Calculated properties

| formula | space group | system | method | remark | result | expt. |
|---|---|---|---|---|---|---|
| Ni2LaZnAs2 | P-3m1 | - | DFT (PBEsol) | - | C33 177.6 GPa; C44 47.53 GPa; ħω_p (directional average) 3.401 eV; intraband plasma frequency ω_p (E ∥ ab) 3.489 eV; intraband plasma frequency ω_p (E ∥ c) 3.217 eV; ρ × λ (directional average) 15.53 10⁻¹⁶ Ω m² | - |
| TiFeSr2O6 | P4/mmm | - | r2SCANh | the magnetic order is undecided | largest atomic magnetic moment 3.41 μB; saturation magnetic polarisation J_s 0.40 T; energetic preference for ferromagnetism over the lowest-lying alternative ordering 1 meV per magnetic atom | - |
| Y4HfIr5 | P4/mmm | - | DFT (r2SCAN) | - | stiffness coefficient c11 206 GPa; stiffness coefficient c12 116 GPa; stiffness coefficient c13 122 GPa; stiffness coefficient c33 231 GPa; stiffness coefficient c44 60.4 GPa; stiffness coefficient c66 57.0 GPa | - |
| interface between Sr(001) and BaO-terminated BaZrO3(001) | - | - | r2SCAN+rVV10 with HSE06 band edges | - | electron injection barrier 0.15 eV | - |
| Nb4SrBaO12 (001) surface | P4/mmm | top layer a half layer of BaO2, then Nb2O4 | DFT (r2SCAN) | - | surface energy 0.76 J/m² | - |
| K2Y2SnS6 | C2/m | - | r2SCAN+rVV10 | - | main component V_zz of the EFG tensor at Sn -3.42 ×10²¹ V/m²; EFG asymmetry (Sn) 0.28 | - |
| PdCs2H4 | P42/mnm | - | r2SCAN and r2SCAN+rVV10 | - | electronic contribution to the dielectric constant 2.86; lattice contribution to the static dielectric constant 2.73; refractive index 1.69; double refraction 0.016; reflectance in the transparent region below the gap 0.066; electronic polarizability 15.0 Å³ per formula unit | - |
| CrGaMgS4 | Imma | for T = 600 K | DFT (r2SCAN) | - | median free path of the heat carriers 42 nm; median phonon group velocity (heat-carrying modes) 3.5 km/s; median phonon scattering time for heat-carrying modes 9.9 ps | - |
| Fe5Sn | P-3m1 | - | SCAN | - | magnetic moment per atom 2.16 μB per atom | - |
| A-type Y2O3 | P-3m1 | substitutional Mg on the Y site | r2SCAN with HSE06 band edges | further charges may be stable | luminescence band width at 300 K for capture of an electron by the defect with charge 0 0.71 eV | - |
| NbTe4 | P4/mcc | - | r2SCAN+rVV10 | - | CIE 1976 lightness 72; CIE 1976 a* coordinate -1; CIELAB b* -1; chroma C* 1 | - |
| Tl2AgCuI4 | I-42m | - | hybrid DFT (HSE06) | - | computed minimum direct band gap 1.80 eV; computed fundamental gap including spin–orbit effects 1.52 eV; computed smallest same-k valence-to-conduction gap with SOC 1.52 eV | - |
| HP-Bi2O3 | - | -1.6% isotropic strain within the (0001) plane | DFT (PBEsol) | - | lowest zone-center optical phonon frequency (negative if imaginary) 46.74 cm⁻¹; average high-frequency dielectric constant 8.057; n_∞ (orientational average) 2.838; signed birefringence (n_ε − n_ω) -0.008 | unstrained Bi2O3 (P21/c): refractive index 2.45 (at 589 nm) |
| Y3NbPd12 | P4/mmm | - | DFT (r2SCAN) | - | interband ε_2 at 3 eV 27; interband ε_2 at 5 eV 9.3 | - |
| Al2Pd8Hf | Immm | - | DFT (r2SCAN) | - | main component V_zz of the EFG tensor at Hf 3.85 ×10²¹ V/m²; EFG asymmetry (Hf) 0.58; Hf quadrupolar coupling magnitude 314 MHz; position of the highest-frequency peak in the hafnium NQR spectrum 64.9 MHz; main component V_zz of the EFG tensor at Al 1.07 ×10²¹ V/m²; EFG asymmetry (Al) 0.70 | - |
| AgPtInO4 | Imma | - | DFT (r2SCAN) | - | electron effective mass along b 0.38 mₑ; m_e* along c 0.46 mₑ; electron effective mass along a 0.67 mₑ | - |